Task: estimate the HSE06 + SOC result for In0.1875Ga0.8125P/GaP on GaP(001).
Answer: conduction band offset (GaP relative to In0.1875Ga0.8125P) 0.053 eV, valence band offset (In0.1875Ga0.8125P relative to GaP) 0.091 eV, theoretical band gap Eg of In0.1875Ga0.8125P 2.075 eV and theoretical band gap Eg of GaP 2.218 eV